First-principles data

## RbBiO2 [C2/c]
DFT-r2SCAN results
Rb-projected ⟨ω<sub>ph</sub>⟩: 86 cm^-1
Bi-projected ⟨ω<sub>ph</sub>⟩: 106 cm^-1
O-projected ⟨ω<sub>ph</sub>⟩: 346 cm^-1

## orthorhombic Cu<sub>3</sub>Sn(100)/cubic barium magnesium tungstate (111) stack
r2SCAN+rVV10 results
remark: this method failed a lab check: work of separation
work of separation: 0.83 J m⁻²